Calculated properties

Ru₃Sn₇ in No. 229
functional: vdW-DF2
volume of the unit cell (Z = 4): 945.6 Å³